DFT results

According to r²SCAN+rVV10, Cs2NbI2Br4 (space group I4/mmm) has a sizes of spin moments (with spin-orbit coupling, Nb) of 0.70 μB and a net spin moment (with spin-orbit coupling) of 1.00 μB per formula unit.

According to r²SCAN+U, K3UI2Cl6 (space group C2/m) has a sizes of spin moments (with spin-orbit coupling, U) of 1.08 μB and a net spin moment (with spin-orbit coupling) of 0.93 μB per formula unit.

According to DFT-r2SCAN, AmSiF7 (space group P21) has a sizes of spin moments (with spin-orbit coupling, Am) of 5.23 μB and a net spin moment (with spin-orbit coupling) of 5.84 μB per formula unit.

According to DFT-r2SCAN, Pb2CmSbO6 (space group C2/c) has a sizes of spin moments (with spin-orbit coupling, Cm) of 6.15 μB.

According to DFT-r2SCAN, Cu6MnTaS8 (space group P-4m2) has a sizes of spin moments (with spin-orbit coupling, Mn) of 2.27 μB.

According to r²SCAN+rVV10, CrTeCl (space group P3m1) has a sizes of spin moments (with spin-orbit coupling, Cr) of 3.10 μB and a sizes of spin moments (with spin-orbit coupling, Te) of 0.23 μB.

According to r²SCAN+U, TlAlVF6 (space group Imma) has a sizes of spin moments (with spin-orbit coupling, V) of 2.26 μB.

At the DFT-r2SCAN level, Sc2PtAl3 (space group P63/mmc) shows a sizes of spin moments (with spin-orbit coupling, Sc) of 0.31 μB and a net spin moment (with spin-orbit coupling) of 1.02 μB per formula unit.

According to DFT-r2SCAN, Ba3EuIr2O9 (space group C2/c) has a sizes of spin moments (with spin-orbit coupling, Eu) of 5.95 μB, a sizes of spin moments (with spin-orbit coupling, Ir) of 0.19 μB and a net spin moment (with spin-orbit coupling) of 5.09 μB per formula unit.

According to DFT-r2SCAN, ZnRhTeO6 (space group P-31c) has a sizes of spin moments (with spin-orbit coupling, Rh) of 0.44 μB and a net spin moment (with spin-orbit coupling) of 0.98 μB per formula unit.

At the r²SCAN+rVV10 level, Cs3Tl2NpSe6 (space group C2/m) shows a sizes of spin moments (with spin-orbit coupling, Np) of 2.91 μB and a net spin moment (with spin-orbit coupling) of 3.20 μB per formula unit.

According to r²SCAN+U, Ba3CePu2O9 (space group P-3m1) has a sizes of spin moments (with spin-orbit coupling, Pu) of 3.35 μB.

According to DFT-r2SCAN, Co4Pt (space group Imma) has a sizes of spin moments (with spin-orbit coupling, Co) of 2.04 μB, a sizes of spin moments (with spin-orbit coupling, Pt) of 0.34 μB and a net spin moment (with spin-orbit coupling) of 7.95 μB per formula unit.

At the r²SCAN+U level, Na2UTaO6 (space group P4mm) shows a sizes of spin moments (with spin-orbit coupling, U) of 0.82 μB.

According to DFT-r2SCAN, TaFe5 (space group Cmmm) has a sizes of spin moments (with spin-orbit coupling, Ta) of 0.57 μB and a net spin moment (with spin-orbit coupling) of 10.79 μB per formula unit.

At the r²SCAN+rVV10 level, SrPuO2(TeO3)2 (space group C2/m) shows a sizes of spin moments (with spin-orbit coupling, Pu) of 1.55 μB and a net spin moment (with spin-orbit coupling) of 1.89 μB per formula unit.

According to DFT-r2SCAN, LaAm2N3 (space group C2/m) has a sizes of spin moments (with spin-orbit coupling, N) of 0.26 μB and a net spin moment (with spin-orbit coupling) of 11.64 μB per formula unit.

According to r²SCAN+U, CsPu2F8 (space group C2/m) has a sizes of spin moments (with spin-orbit coupling, Pu) of 3.86 μB and a net spin moment (with spin-orbit coupling) of 8.68 μB per formula unit.

At the DFT-r2SCAN level, Sc2FeIr5B2 (space group P4/mbm) shows a sizes of spin moments (with spin-orbit coupling, Fe) of 3.38 μB and a net spin moment (with spin-orbit coupling) of 4.45 μB per formula unit.

According to DFT-r2SCAN, FeRuIrSi (space group F-43m) has a sizes of spin moments (with spin-orbit coupling, Fe) of 3.31 μB, a sizes of spin moments (with spin-orbit coupling, Ru) of 0.74 μB, a sizes of spin moments (with spin-orbit coupling, Ir) of 0.47 μB and a net spin moment (with spin-orbit coupling) of 4.55 μB per formula unit.

At the DFT-r2SCAN level, Ti3CoIr2GaAl2 (space group Amm2) shows a sizes of spin moments (with spin-orbit coupling, Co) of 0.72 μB.

At the r²SCAN+rVV10 level, Rb4TlO3 (space group Cc) shows a sizes of spin moments (with spin-orbit coupling, O) of 0.18 μB.

At the DFT-r2SCAN level, CaEuPd4Tl2 (space group P-6m2) shows a sizes of spin moments (with spin-orbit coupling, Eu) of 6.69 μB and a net spin moment (with spin-orbit coupling) of 7.01 μB per formula unit.

At the r²SCAN+U+rVV10 level, CsTl2MoCl8 (space group P2/m) shows a sizes of spin moments (with spin-orbit coupling, Tl) of 0.17 μB and a sizes of spin moments (with spin-orbit coupling, Mo) of 1.90 μB.

According to r²SCAN+U, FrMnF3 (space group Pm-3m) has a sizes of spin moments (with spin-orbit coupling, Mn) of 4.33 μB.

According to DFT-r2SCAN, Mn2Pu5S12 (space group C2/m) has a sizes of spin moments (with spin-orbit coupling, Mn) of 3.44 μB, a sizes of spin moments (with spin-orbit coupling, Pu) of 4.30 μB and a net spin moment (with spin-orbit coupling) of 29.29 μB per formula unit.

At the r²SCAN+rVV10 level, Cs3UNp2S6 (space group C2/m) shows a sizes of spin moments (with spin-orbit coupling, U) of 2.38 μB, a sizes of spin moments (with spin-orbit coupling, Np) of 3.51 μB and a net spin moment (with spin-orbit coupling) of 10.64 μB per formula unit.

At the DFT-r2SCAN level, TaCo5 (space group Cmmm) shows a sizes of spin moments (with spin-orbit coupling, Ta) of 0.30 μB and a net spin moment (with spin-orbit coupling) of 6.44 μB per formula unit.

According to r²SCAN+U, Ag2PbNpCl8 (space group P-1) has a sizes of spin moments (with spin-orbit coupling, Np) of 2.74 μB and a net spin moment (with spin-orbit coupling) of 2.88 μB per formula unit.

At the r²SCAN+U level, Cs4CaNp3O12 (space group Im-3m) shows a sizes of spin moments (with spin-orbit coupling, Np) of 0.92 μB.

At the DFT-r2SCAN level, Pd23Pt6Sb (space group I4/mmm) shows a sizes of spin moments (with spin-orbit coupling, Pd) of 0.14 μB, a sizes of spin moments (with spin-orbit coupling, Pt) of 0.14 μB and a net spin moment (with spin-orbit coupling) of 3.87 μB per formula unit.

According to r²SCAN+rVV10, Rb3YPu2Te6 (space group C2/m) has a sizes of spin moments (with spin-orbit coupling, Pu) of 4.79 μB.